[DFT-r2SCAN] La₃N₄Nb (Pmn2₁, #31): cohesive energy = 6.09 eV atom⁻¹, density = 6.08 g/cm³
[r²SCAN+rVV10] Br₇Li (P1̄, #2): cohesive energy = 1.90 eV atom⁻¹, density = 3.86 g/cm³
[r²SCAN+rVV10] I₇Na₃Np (Cm, #8): cohesive energy = 2.93 eV atom⁻¹, density = 4.13 g/cm³, E_form (SOC) = -1.232 eV atom⁻¹
[DFT-r2SCAN] F₃Np (P6₃/mmc, #194): cohesive energy = 5.90 eV atom⁻¹, density = 9.12 g/cm³, E_form (SOC) = -4.082 eV atom⁻¹ [experimental value: F3Np (hexagonal, P-3c1): density = 9.12 g/cm³]
[AFQMC] CaO2 (Immm): cohesive energy = 4.593 eV atom⁻¹
[r²SCAN+rVV10] Ce₂I₆Pu (C2/m, #12): cohesive energy = 3.83 eV atom⁻¹, density = 5.90 g/cm³, E_form (SOC) = -1.431 eV atom⁻¹
[DFT-r2SCAN] V5Al3 (I4/mmm): cohesive energy = 4.48 eV atom⁻¹, density = 4.94 g/cm³
[r²SCAN+rVV10] Cs₁₁O₃Rb (Pmn2₁, #31): cohesive energy = 1.94 eV atom⁻¹, density = 2.55 g/cm³